crystal & space group & functional & result \\
\hline
monoclinic IrSbTe & P2_1/c & r2SCAN meta-GGA & N(E_F) with SOC 0.004 per eV per atom \\
Pt9Ag3B5 & P-62m & r2SCAN meta-GGA & N(E_F) with SOC 0.23 per eV per atom \\
tetragonal NbV2Ir3 & P4/mmm & r2SCAN meta-GGA & N(E_F) with SOC 0.78 per eV per atom; cohesive energy with SOC 6.37 eV per atom \\
orthorhombic Cu2Ag2Au7 & Imm2 & r2SCAN meta-GGA & N(E_F) with SOC 0.28 per eV per atom \\
orthorhombic Ca6PtZn5 & Cmmm & r2SCAN meta-GGA & N(E_F) with SOC 0.62 per eV per atom; cohesive energy with SOC 2.42 eV per atom \\
CoIrZnAl & F-43m & r2SCAN meta-GGA & N(E_F) with SOC 0.23 per eV per atom; cohesive energy with SOC 4.48 eV per atom \\
orthorhombic CaAu10Sn & Pmmm & r2SCAN meta-GGA & N(E_F) with SOC 0.40 per eV per atom \\
rhombohedral Sc2SbTe & R-3m & r²SCAN+rVV10 & N(E_F) with SOC 0.52 per eV per atom \\
orthorhombic Ag2BiF6 & Pmn2_1 & r2SCAN meta-GGA & N(E_F) with SOC 0.25 per eV per atom \\
monoclinic Sc4Bi3Sb & P2/c & r²SCAN+rVV10 & N(E_F) with SOC 0.16 per eV per atom \\
NiPtGa4 & P4/mmm & r2SCAN meta-GGA & N(E_F) with SOC 0.37 per eV per atom \\
rhombohedral Ta3C & R-3m & r2SCAN meta-GGA & N(E_F) with SOC 0.46 per eV per atom; cohesive energy with SOC 7.98 eV per atom \\
monoclinic Ca2HfTaAs4 & P2/m & r2SCAN meta-GGA & N(E_F) with SOC 0.31 per eV per atom \\
orthorhombic Pd5CuAu6 & Cmmm & r2SCAN meta-GGA & N(E_F) with SOC 0.32 per eV per atom \\
monoclinic K3Sc2HfTe6 & C2/m & r²SCAN+rVV10 & N(E_F) with SOC 0.43 per eV per atom \\
monoclinic K2Np2TiS6 & C2/m & r²SCAN+rVV10 & N(E_F) with SOC 0.36 per eV per atom \\